Simulation summary

## CrRh5P in P4/mmm
r2SCAN results
unit cell volume: 96.18 Å³
number of atoms in the cell: 7

## rocksalt NbC in No. 225
PET-OMat-S (machine-learned potential) results
unit cell volume (Z = 4): 91.41 Å³

## Pd4GeSi in P4/mmm
PET-OMat-S (machine-learned potential) results
unit cell volume: 97.84 Å³
number of atoms in the cell: 6

## K₂SnF₆ in No. 164
SevenNet-0 (machine-learned potential) results
unit cell volume (9 atoms): 148.5 Å³

## TiRhGa in No. 194
PET-OMAD-S (machine-learned potential) results
unit cell volume (Z = 2): 85.56 Å³

## Cs₂PbBr₄ in No. 12
HSE06 results
unit cell volume (14 atoms): 580.1 Å³
volume per atom: 41.44 Å³

## In₂AlSb₃ in No. 119
LDA results
unit cell volume (12 atoms): 385.5 Å³
volume per atom: 32.13 Å³

## RaPo in Fm-3m
PBEsol results
unit cell volume (8 atoms): 385.4 Å³

## Lu2SiI2 in R-3m
r2SCAN results
unit cell volume (hexagonal axes): 476.7 Å³
number of atoms in the cell: 15

## MgYInSiO6 in R3
SevenNet-l3i5+D3(BJ) (machine-learned potential) results
unit cell volume (hexagonal axes): 312.4 Å³
number of atoms in the cell: 30

## PdPbBr₆ in No. 166
SevenNet-l3i5 (machine-learned potential) results
unit cell volume (hexagonal axes): 859.3 Å³
number of formula units Z: 3
volume per atom: 35.80 Å³

## Zn₂SnSiO₆ in No. 146
PBEsol results
unit cell volume (hexagonal axes, 30 atoms): 305.0 Å³

## CsGe₃P₃ in No. 26
SevenNet-l3i5 (machine-learned potential) results
remark: doubtful: it relaxed to a cell whose proportions differ from the given one's by over 8%
unit cell volume (14 atoms): 375.5 Å³
volume per atom: 26.82 Å³

## Fe4CoB3 in I4/mcm
PBEsol results
unit cell volume (32 atoms): 269.1 Å³

## Sc(BH₄)H₂ in No. 147
PBE results
unit cell volume (Z = 2): 142.2 Å³

## Mg₁₅TeSe₂S₁₂ in No. 44
r2SCAN results
unit cell volume: 1114 Å³
number of formula units Z: 2
volume per atom: 18.56 Å³